| Formula | Space group | Functional | Result |
|---|---|---|---|
| PdK2Te | Cmcm | r²SCAN | unit cell volume (Z = 4) 501.0 Å³ |
| InP3O9 | Cc | GGA-PBE | unit cell volume 723.9 Å³; number of atoms in the cell 52 |
| GaAuZr | P-6m2 | r²SCAN | unit-cell volume 111.1 Å³; number of formula units Z 2 |
| NbTa3HfC5 | Imm2 | PET-OMat-S (machine-learned potential) | volume of the unit cell (Z = 2) 229.9 Å³; volume per atom 11.50 Å³ |
| antifluorite Mg2C | - | PBEsol+D3 | cell volume V (12 atoms) 160.2 Å³ |
| Al4N3P | P-43m | r²SCAN | unit cell volume (8 atoms) 100.8 Å³; volume per atom 12.60 Å³ |
| K3Er2RhS6 | C2/m | r²SCAN | unit cell volume 563.3 Å³; number of atoms in the cell 24 |
| InAl5Sb6 | P31m | GGA-PBEsol | volume of the conventional unit cell (12 atoms) 361.3 Å³ |